Calculated properties

Q: What does r2SCAN+U give for Na4Cu3FeO8 (space group #2)?
A: The unit-cell volume (Z = 2) is 348.8 Å³.

Q: What does PBEsol give for BiAlO3 (space group #11)?
A: The unit-cell volume (10 atoms) is 130.2 Å³.

Q: What does PET-OMAD-S (machine-learned potential) give for AlB2N2P (space group #44)?
A: The unit-cell volume is 155.1 Å³, the number of formula units Z is 2 and the volume per atom is 12.92 Å³.

Q: What does PET-OMat-S (machine-learned potential) give for HfNiGeSi (space group #31)?
A: The unit-cell volume is 123.8 Å³ and the number of formula units Z is 2.

Task: estimate the r2SCAN result for Y2CuZnAs2O2 (space group #115).
Answer: unit-cell volume 134.4 Å³, number of formula units Z 1 and volume per atom 16.80 Å³

Q: What does PET-MAD-S 1.6 (machine-learned potential) give for zinc-blende MgTe?
A: The unit-cell volume is 269.8 Å³ and the number of atoms in the cell is 8.

Q: What does PET-OMat-S (machine-learned potential) give for Ca2InNi2 (space group Immm)?
A: The unit-cell volume (10 atoms) is 211.4 Å³.

Q: What does MACE-MPA-0 (machine-learned potential) give for Hf3ZrO8 (space group #121)?
A: The unit-cell volume is 273.7 Å³ and the number of formula units Z is 2.

Q: What does r2SCAN+U give for LiMg7V15PO32 (space group P1)?
A: The unit-cell volume is 589.7 Å³ and the number of atoms in the cell is 56.

Q: What does r2SCAN give for AgFeSe2 (space group Pna21)?
A: The unit-cell volume is 385.4 Å³ and the number of formula units Z is 4.

Task: estimate the r2SCAN result for C40 TiSi2.
Answer: unit-cell volume (9 atoms) 125.8 Å³

Q: What does r2SCAN+rVV10 give for GeWTe3 (space group #2)?
A: The unit-cell volume is 1658 Å³ and the number of formula units Z is 12.